First-principles data

With DFT-r2SCAN, we obtain for Li2MgPuSe4 (lithium magnesium plutonium selenide) (P2/m) a net spin moment of 0.00 μB per atom.